{"formula": "TaO2I", "sg": "Imm2", "xc": "r2SCAN+rVV10", "ρ [g/cm3]": 7.10, "decomposition energy (negative if stable) [meV/atom]": 48, "atomization energy per atom [eV per atom]": 6.20}
{"formula": "Ba(IO3)2", "sg": "R3", "xc": "DFT (PBE)", "ρ [g/cm3]": 3.93, "decomposition energy (negative if stable) [meV/atom]": 70, "atomization energy per atom [eV per atom]": 3.56, "observed": "Ba(IO3)2 (C2/c): density 5.23 g/cm³ (293 K)"}
{"formula": "RbAu", "sg": "I41/amd", "xc": "r2SCAN meta-GGA", "ρ [g/cm3]": 6.39, "decomposition energy (negative if stable) [meV/atom]": 21, "atomization energy per atom [eV per atom]": 2.39, "total DOS at the Fermi energy [per eV per atom]": 0.39, "observed": "RbAu (CsCl type, Pm-3m): density 6.78 g/cm³"}
{"formula": "BeB2O4", "sg": "I-42d", "xc": "r2SCAN meta-GGA", "ρ [g/cm3]": 3.43, "atomization energy per atom [eV per atom]": 6.52}
{"formula": "HfZrN2Se", "sg": "P-3m1", "xc": "r2SCAN meta-GGA", "ρ [g/cm3]": 8.27, "decomposition energy (negative if stable) [meV/atom]": 1, "atomization energy per atom [eV per atom]": 6.72}
{"formula": "HfV2", "sg": "I41/amd", "xc": "r2SCAN meta-GGA", "ρ [g/cm3]": 9.26, "decomposition energy (negative if stable) [meV/atom]": 29, "atomization energy per atom [eV per atom]": 5.21, "total DOS at the Fermi energy [per eV per atom]": 1.24, "observed": "HfV2 (Laves C15, Fd-3m): density 9.3 g/cm³"}
{"formula": "La4Bi3", "sg": "I-43d", "xc": "r2SCAN meta-GGA", "ρ [g/cm3]": 8.05, "decomposition energy (negative if stable) [meV/atom]": 23, "atomization energy per atom [eV per atom]": 4.34, "total DOS at the Fermi energy [per eV per atom]": 0.59}
{"formula": "parkerite-type Ni3Bi2Se2", "xc": "r2SCAN meta-GGA", "ρ [g/cm3]": 9.15, "decomposition energy (negative if stable) [meV/atom]": -23, "atomization energy per atom [eV per atom]": 3.60, "total DOS at the Fermi energy [per eV per atom]": 0.31, "observed": "density 9.21 g/cm³ (Bi2Ni3S2 type (parkerite), single crystal, X-ray density, X-ray diffraction)"}